Simulation summary

* Ca2In2Ga (C2/m): DFT-r2SCAN Ga 4p electron count per atom (filled states) 2.6, mean energy of the filled gallium 4p states measured from the Fermi level -2.57 eV
* orthorhombic CH2ClI (Pna21, #33): r²SCAN+rVV10 C 2p electron count per atom (filled states) 3.2, H 1s electron count per atom (filled states) 0.6, normalized first moment of the occupied H 1s projected density of states about the VBM -5.91 eV, I 5p electron count per atom (filled states) 5.0, normalized first moment of the occupied I 5p projected density of states about the VBM -1.03 eV, Cl 3p electron count per atom (filled states) 5.2